Simulation summary

| Compound | Space group | Case | Theory | Remark | Result |
|---|---|---|---|---|---|
| Na2CdSTe | P3m1 | - | DD-r2SCANH | - | calculated band gap 2.83 eV |
| La2RuIr3Si4 | P-4m2 | - | r²SCAN | - | plasma energy ħω_p 3.84 eV; root mean square (RMS) electron velocity on the Fermi surface 4.52 ×10⁵ m/s; ρ·λ 16.4 ×10⁻¹⁶ Ω m²; minimum plasma frequency 1.70 eV; largest principal value of ωp 4.54 eV; best-axis ρλ 12.0 ×10⁻¹⁶ Ω m² |
| Y2PbSnGe2 | Pmmn | - | r²SCAN | - | V/N 24.8 Å^3/atom |
| Mn6Co5Ge | Cmmm | - | r²SCAN | - | magnetization M 2.21 μB/atom |
| SmMn7O12 | Im-3 | - | r2SCAN+U | 4f levels left out | net magnetisation without the 4f contribution 28.00 μB per formula unit; magnetization μ₀M without 4f moments 1.58 T; percent spin polarization at the Fermi level excluding 4f moments 100 |
| KIBr2 | R-3m | Cl substituting for Br, 1 in 14 | PBEsol | - | substitution energy E_sub -0.20 eV |
| SrAu3Ge | P4/nmm | (201)-oriented surface, top layer Ge, then Au | r²SCAN | - | outward relaxation of surface Ge atoms relative to the slab center 0.01 Å |
| I41/amd Mg2NF(001)/I41/amd BaCu2O2(001) heterointerface | - | - | r2SCAN+rVV10 with HSE06 band edges | - | VBO (Mg2NF relative to BaCu2O2) -0.01 eV; CBO (Mg2NF relative to BaCu2O2) 1.08 eV |
| ZrTi3Cu2 | P4mm | (101)-oriented surface, top layer a half-occupied layer of Cu, then 2 Ti | r²SCAN | - | electron work function 3.75 eV |
| Y3PSb2 | P-3m1 | - | PBEsol | - | formation energy -1.34 eV/atom |
| MgNi2Al | P4/mmm | - | HISS | - | Debye temperature ΘD from the average sound velocity 455.9 K |
| KLu(SeO4)2 | R-3 | - | r2SCAN with spin–orbit coupling | - | spin splitting of the valence band 0.00 meV; VB spin-splitting coefficient α 0.00 eV Å; spin splitting ΔCB 0.00 meV; conduction-band spin-splitting coefficient α 0.00 eV Å |
| Cs2Pb2Se3 | C2/c | - | r2SCAN+rVV10 | - | centroid of the occupied Se 4p PDOS (E_VBM = 0) -1.76 eV |
| AlAmTaO5 | C2/c | - | HSE06 | - | calculated direct gap Eg^dir 1.32 eV |
| Tl2UI2Br4 | C2/m | - | r2SCAN+U | - | magnetization M 0.22 μB/atom |
| MgZnC8O8N12H20Cl4 | P-1 | - | HSE06+D3 | - | calculated band gap 6.28 eV |
| Pd4CuAs2 | P4/mmm | - | r²SCAN | - | number of electrons in occupied 4p states per As atom 3.5; occupied As 4p band center relative to the Fermi level -4.76 eV |
| C15 HfCo2 | Fd-3m | - | r²SCAN | - | wavelength of the reflectance dip 740 nm; dip reflectance 60 % |
| Zr5Ru6Sb | Immm | - | r²SCAN | - | unscreened Drude plasma energy 2.77 eV; minimum unscreened ħω_p over polarizations 2.13 eV; first (lowest) plasmon energy 13.65 eV; solar-weighted absorptance of an optically thick sample 47 %; visible light transmission (VLT) through a 10 nm film 19 %; width of the hyperbolic frequency range 0.00 eV |
| Sr2PtO2F2 | I4/mmm | - | SevenNet-l3i5 (machine-learned potential) | - | bulk modulus K 94 GPa |
| BaCuPo2O7 | Ama2 | - | r2SCAN shifted to the HSE06 gap | - | RI (long-wavelength limit) 2.32; high-frequency relative permittivity 5.40; refractive index at a wavelength of 589 nm 2.64; long-wavelength refractive-index anisotropy 0.288; Δn at 589 nm 0.436; direct optical absorption onset E_onset at 1 μm⁻¹ 1.67 eV |
| CuMgGe2O6 | C2/c | - | r²SCAN | - | elastic stiffness constant C46 33.5 GPa |
| Li2In(HPO4)(PO4) | P21 | - | HSE06 | - | calculated direct gap Eg^dir 6.17 eV; calculated band gap with SOC 6.14 eV |
| Sr2Ni3 | Cmce | (110)-oriented surface, film 4.5 angstroms in thickness | HSE12 | doubtful: it includes the strain energy of another functional's geometry | surface formation energy 0.64 J/m2 |
| NdAu3In3 | Pmmn | (121)-oriented surface | r²SCAN | - | electron work function 4.08 eV |
| Cu2ZnAlSe4 | I-42m | - | r²SCAN | - | formation energy -0.63 eV/atom |
| NaSr3OsO6 | R-3c | - | r²SCAN | - | mean local plus induced spin moment per Os atom 2.9 μ_B |
| β-V2O5 | - | native vanadium interstitial | r2SCAN+rVV10 with HSE06 band edges | - | photoluminescence linewidth at 300 K for recombination of a valence-band hole with the defect in charge state +4 0.60 eV |
| Ti2Ta4CN5 | P3m1 | - | HSE06 | - | magnetization M 0.12 μB/atom |
| La2Rh | R-3m | -2.4% biaxial (0001) strain at constant perpendicular cell length | r²SCAN | - | lowest optical phonon frequency at Γ (imaginary shown as negative) 58.45 cm⁻¹ |
| ScRhSb | F-43m | - | PBEsol with spin–orbit coupling | - | rms Fermi velocity 0.39 ×10⁶ m/s; electron–phonon coupling-weighted log-average phonon energy ħω_log 16 meV; Allen–Dynes root-mean-square phonon frequency ω2 19 meV; λ⟨ω²⟩ 150 meV²; phonon energy ħω where cumulative λ(ω) reaches λ/2 18 meV; high-energy cut-off of the phonon spectrum 30 meV |
| Ti3PtAl2C | Fd-3m | - | r²SCAN | - | elastic shear modulus 105 GPa; E 263 GPa; Poisson ratio 0.26; mass per unit volume 6.88 g cm⁻³; bulk modulus of elasticity 180 GPa; universal elastic anisotropy (AU) 0.02 |